r2SCAN+rVV10 predicts that CsYb2I5 [#140] has a unit cell volume of 1218 Å³ and a number of formula units Z of 4.
DFT (LDA) gives TiO2 [#137] a unit cell volume of 56.05 Å³ and a number of formula units Z of 2.
DFT-PBE predicts that Tm5Fe9P7 [#38] has a unit cell volume (Z = 2) of 596.0 Å³ and a volume per atom of 14.19 Å³.
r2SCAN+rVV10 predicts that Sr3Ga2N4 [#52] has a cell volume V of 574.6 Å³ and a number of formula units Z of 4.
DFT-r2SCAN gives IrGa [#62] a unit cell volume (Z = 4) of 118.7 Å³.
DFT-PBE predicts that Y4PO4Cl [#12] has a volume of the conventional unit cell of 362.4 Å³ and a number of formula units Z of 2.
r2SCAN+rVV10 gives ZrTe3 [#11] a cell volume of 236.2 Å³ and a number of formula units Z of 2.
DFT-r2SCAN gives MnCo2Ga3 [#123] a unit-cell volume of 74.52 Å³ and a number of formula units Z of 1.
DFT-r2SCAN predicts that BaTaNbO6 [#7] has a conventional cell volume (18 atoms) of 249.8 Å³.
DFT (LDA) gives Ga5P2As3 [#119] a unit cell volume (20 atoms) of 420.9 Å³ and a volume per atom of 21.04 Å³.
DFT-r2SCAN gives Hf7Pd16PtSn8 [#225] a cell volume V of 2236 Å³ and a number of formula units Z of 4.
rev-vdW-DF2 predicts that RuPt2Zn [I-4m2] has a cell volume V (8 atoms) of 115.9 Å³ and a volume per atom of 14.49 Å³.
DFT (LDA) gives MgPbO2 [#99] a unit cell volume of 200.3 Å³ and a number of atoms in the cell of 12.
r2SCAN+U predicts that Ca3TiO4 [#2] has a unit cell volume (24 atoms) of 308.9 Å³ and a volume per atom of 12.87 Å³.
DFT-PBEsol predicts that Zr2ZnGa3 [#166] has a unit cell volume (hexagonal axes) of 296.4 Å³ and a number of formula units Z of 3.
DFT-PBE gives MnFePd6 [#123] a unit cell volume (8 atoms) of 118.8 Å³.
PET-OMat-S (machine-learned potential) predicts that Bi2InN3 [P-3m1] has a cell volume of 188.0 Å³ and a number of formula units Z of 2.
DFT-PBEsol predicts that Ga2AsN [#115] has a unit cell volume (Z = 1) of 65.64 Å³.
vdW-DF-cx predicts that AlBN2 [#38] has a volume of the conventional unit cell of 81.93 Å³, a number of atoms in the cell of 8 and a volume per atom of 10.24 Å³.
DFT-PBE predicts that NbWCO [#156] has a unit cell volume (4 atoms) of 51.47 Å³ and a volume per atom of 12.87 Å³.
r2SCAN+D4 gives S2O3F4 [#146] a unit cell volume (hexagonal axes) of 408.2 Å³ and a number of atoms in the cell of 27.
DFT-r2SCAN gives Hf2SnO6 [#164] a unit cell volume of 97.36 Å³ and a number of formula units Z of 1.
AM05 gives SnZn3TeSe3 [#6] a unit cell volume of 208.9 Å³, a number of atoms in the cell of 8 and a volume per atom of 26.11 Å³.
DFT-r2SCAN predicts that ScHf3Si4 [#6] has a unit-cell volume (Z = 1) of 136.9 Å³ and a volume per atom of 17.11 Å³.
DFT-PBEsol predicts that Mg5Cd3Te8 [#16] has a unit cell volume of 539.0 Å³ and a number of formula units Z of 1.
DFT (LDA) gives WCo2 [Fd-3m] (remark: doubtful) a conventional cell volume of 272.1 Å³ and a number of atoms in the cell of 24.
r2SCAN+SOC predicts that Sc3IrGa5 [#189] has a volume of the unit cell (Z = 1) of 156.2 Å³.
r2SCAN+rVV10 predicts that C15H13MnN2O4 [P-1] has a cell volume of 690.2 Å³ and a number of atoms in the cell of 70.
HISS gives Ag2CdPbS3Te [Cm] a volume of the conventional unit cell (16 atoms) of 434.2 Å³.
DFT-r2SCAN predicts that Pb2MoO5 [C2/m] has a volume of the unit cell (32 atoms) of 559.7 Å³.
r2SCAN+D4 gives Hg3ZnTe4 [#38] a unit cell volume of 532.2 Å³ and a number of formula units Z of 2.
r2SCAN+rVV10 gives Ca2SnS4 [#11] a cell volume V (14 atoms) of 322.6 Å³.